First-principles data

[Meep, on r2SCAN with the gap of HSE06] gadolinium yttrium oxide (Gd₃Y₅O₁₂) in P1: ER of the wire-grid polarizer (WGP) at 193 nm = 9.1 dB, wire-grid polarizer transmittance at 193 nm = 49 %
[Meep, on r2SCAN+rVV10] gadolinium palladium silicide (GdPdSi₃) in P2/m: ER of the wire-grid polarizer (WGP) at 193 nm = 19.0 dB, wire-grid polarizer transmittance at 193 nm = 30 %